C<sub>11</sub>H<sub>14</sub>N<sub>2</sub>O<sub>3</sub> (#1) by r²SCAN+rVV10 → E<sub>hull</sub> 236 meV/atom, atomisation energy per atom 4.73 eV atom⁻¹, ρ<sub>calc</sub> 1.34 g/cm3
LaK<sub>3</sub>O<sub>3</sub> (#74) by r2SCAN meta-GGA → E<sub>hull</sub> 48 meV/atom, atomisation energy per atom 4.23 eV atom⁻¹, ρ<sub>calc</sub> 3.26 g/cm3
BiAgSrSe<sub>3</sub> (#11) by r²SCAN+rVV10 → E<sub>hull</sub> 31 meV/atom, atomisation energy per atom 3.61 eV atom⁻¹, ρ<sub>calc</sub> 6.58 g/cm3, formation energy with SOC -0.934 eV atom⁻¹
Fe2GeO5 (Cmcm) by r²SCAN+U → E<sub>hull</sub> 49 meV/atom, ρ<sub>calc</sub> 4.95 g/cm3
AlVMoO7 (Pnma) by r2SCAN meta-GGA → E<sub>hull</sub> 1 meV/atom, atomisation energy per atom 5.92 eV atom⁻¹, ρ<sub>calc</sub> 3.38 g/cm3
LiTh<sub>2</sub>P<sub>3</sub>O<sub>12</sub> (#9) by r2SCAN meta-GGA → E<sub>hull</sub> 0.0 meV/atom, atomisation energy per atom 6.31 eV atom⁻¹, ρ<sub>calc</sub> 5.29 g/cm3, formation energy with SOC -3.108 eV atom⁻¹ [measured: density 5.294 g/cm³ (monoclinic, X-ray diffraction)]
C<sub>7</sub>H<sub>5</sub>Cl<sub>2</sub>NO<sub>2</sub> (#19) by r²SCAN+rVV10 → E<sub>hull</sub> 348 meV/atom, atomisation energy per atom 4.85 eV atom⁻¹, ρ<sub>calc</sub> 1.74 g/cm3
C<sub>4</sub>H<sub>7</sub>BrINS<sub>2</sub> (#9) by r²SCAN+rVV10 → E<sub>hull</sub> 165 meV/atom, atomisation energy per atom 3.94 eV atom⁻¹, ρ<sub>calc</sub> 2.57 g/cm3, formation energy with SOC -0.119 eV atom⁻¹
YPb<sub>2</sub>SbO<sub>6</sub> (#15) by r2SCAN meta-GGA → E<sub>hull</sub> 12 meV/atom, atomisation energy per atom 5.00 eV atom⁻¹, ρ<sub>calc</sub> 8.28 g/cm3, formation energy with SOC -2.002 eV atom⁻¹
cubic TiPbO<sub>3</sub> (#221) by r2SCAN meta-GGA → E<sub>hull</sub> 30 meV/atom, atomisation energy per atom 5.72 eV atom⁻¹, ρ<sub>calc</sub> 8.26 g/cm3, formation energy with SOC -2.444 eV atom⁻¹ [measured: TiPbO3 (P4mm): density 7.9 g/cm³ (single crystal); TiPbO3 (distorted CaTiO3 type, P4mm): formation enthalpy -286.5 kcal/mol (298 K)]
Ba2LaCu2NbO8 (I4/mcm) by r2SCAN meta-GGA → E<sub>hull</sub> 0.0 meV/atom, atomisation energy per atom 5.81 eV atom⁻¹, ρ<sub>calc</sub> 6.67 g/cm3
rhombohedral erbium iridium iodide (Er7IrI12) (No. 148) by r²SCAN+rVV10 (remark: 4f levels left out) → E<sub>hull</sub> 0.0 meV/atom, ρ<sub>calc</sub> 6.64 g/cm3, formation energy with SOC -1.445 eV atom⁻¹
UKCs<sub>2</sub>Cl<sub>6</sub> (#225) by r²SCAN+U → E<sub>hull</sub> 21 meV/atom, ρ<sub>calc</sub> 3.36 g/cm3
CdFr<sub>2</sub>H<sub>4</sub> (#62) by r2SCAN meta-GGA → E<sub>hull</sub> 0.0 meV/atom, ρ<sub>calc</sub> 5.37 g/cm3, formation energy with SOC -0.223 eV atom⁻¹
VKCl<sub>3</sub> (#194) by r²SCAN+U+rVV10 → E<sub>hull</sub> 11 meV/atom, ρ<sub>calc</sub> 2.68 g/cm3
Na3HfV2Se6 (C2/m) by r2SCAN meta-GGA → E<sub>hull</sub> 0.0 meV/atom, atomisation energy per atom 4.18 eV atom⁻¹, ρ<sub>calc</sub> 5.26 g/cm3, formation energy with SOC -1.337 eV atom⁻¹
BiK<sub>3</sub>F<sub>8</sub> (#15) by r2SCAN meta-GGA → E<sub>hull</sub> 0.0 meV/atom, atomisation energy per atom 3.62 eV atom⁻¹, ρ<sub>calc</sub> 3.98 g/cm3, formation energy with SOC -2.588 eV atom⁻¹
Ba2PdTeO6 (C2/m) by r2SCAN meta-GGA → E<sub>hull</sub> 62 meV/atom, atomisation energy per atom 4.64 eV atom⁻¹, ρ<sub>calc</sub> 6.71 g/cm3, formation energy with SOC -1.887 eV atom⁻¹
orthorhombic sodium plutonium fluoride (Na2PuF6) (No. 71) by r²SCAN+U → E<sub>hull</sub> 6 meV/atom, ρ<sub>calc</sub> 5.49 g/cm3
ordered Mg<sub>0.5</sub>Cd<sub>0.5</sub>Se<sub>0.5</sub>S<sub>0.5</sub> (#156) by r²SCAN+rVV10 → E<sub>hull</sub> 64 meV/atom, atomisation energy per atom 3.38 eV atom⁻¹, ρ<sub>calc</sub> 4.05 g/cm3
CuAg<sub>3</sub>Cl<sub>8</sub> (#12) by r²SCAN+rVV10 → E<sub>hull</sub> 8 meV/atom, atomisation energy per atom 2.64 eV atom⁻¹, ρ<sub>calc</sub> 3.98 g/cm3
Y<sub>2</sub>Ge<sub>2</sub>O<sub>7</sub> (#96) by r2SCAN meta-GGA → E<sub>hull</sub> 8 meV/atom, atomisation energy per atom 6.11 eV atom⁻¹, ρ<sub>calc</sub> 5.02 g/cm3
CsRb2Sb2Br9 (P-3m1) by r²SCAN+rVV10 → E<sub>hull</sub> 9 meV/atom, atomisation energy per atom 2.83 eV atom⁻¹, ρ<sub>calc</sub> 4.18 g/cm3, formation energy with SOC -1.293 eV atom⁻¹
CoMo<sub>2</sub>B<sub>2</sub> (#127) by r2SCAN meta-GGA → E<sub>hull</sub> 78 meV/atom, atomisation energy per atom 6.06 eV atom⁻¹, ρ<sub>calc</sub> 8.78 g/cm3
C<sub>5</sub>H<sub>10</sub>Cl<sub>2</sub>CuN<sub>4</sub> (#2) by r²SCAN+rVV10 → E<sub>hull</sub> 276 meV/atom, atomisation energy per atom 4.15 eV atom⁻¹, ρ<sub>calc</sub> 1.84 g/cm3
VSr<sub>3</sub>Br<sub>8</sub> (#21) by r²SCAN+U+rVV10 → E<sub>hull</sub> 90 meV/atom, ρ<sub>calc</sub> 3.60 g/cm3
ZrK<sub>2</sub>RbF<sub>7</sub> (#8) by r2SCAN meta-GGA → E<sub>hull</sub> 5 meV/atom, atomisation energy per atom 4.86 eV atom⁻¹, ρ<sub>calc</sub> 3.20 g/cm3
ScSr<sub>2</sub>KCl<sub>8</sub> (#10) by r²SCAN+rVV10 → E<sub>hull</sub> 73 meV/atom, atomisation energy per atom 4.25 eV atom⁻¹, ρ<sub>calc</sub> 2.51 g/cm3
K2CuInCl6 (Fm-3m) by r²SCAN+rVV10 → E<sub>hull</sub> 36 meV/atom, atomisation energy per atom 3.28 eV atom⁻¹, ρ<sub>calc</sub> 3.15 g/cm3
RbKCa2As2 (P4mm) by r²SCAN+rVV10 → E<sub>hull</sub> 2 meV/atom, atomisation energy per atom 3.09 eV atom⁻¹, ρ<sub>calc</sub> 2.92 g/cm3
beta-BiB<sub>3</sub>O<sub>6</sub> (#14) by r2SCAN meta-GGA → E<sub>hull</sub> 6 meV/atom, atomisation energy per atom 6.09 eV atom⁻¹, ρ<sub>calc</sub> 5.40 g/cm3, formation energy with SOC -2.250 eV atom⁻¹ [measured: BiB3O6 (C2): density 4.896 g/cm³]
PbBAsO5 (P31) by r2SCAN meta-GGA → E<sub>hull</sub> 3 meV/atom, atomisation energy per atom 5.05 eV atom⁻¹, ρ<sub>calc</sub> 6.04 g/cm3, formation energy with SOC -1.741 eV atom⁻¹ [measured: PbBAsO5 (phase not stated): density 6.098 g/cm³ (single crystal, X-ray density)]